Computed values

Within r²SCAN, Pd6AgSb (No. 123) is found to have an elastic modulus c11 of 238 GPa, an elastic modulus c12 of 96.8 GPa, an elastic modulus c13 of 149 GPa, an elastic modulus c33 of 188 GPa, an elastic modulus c44 of 56.9 GPa and an elastic modulus c66 of 4.6 GPa.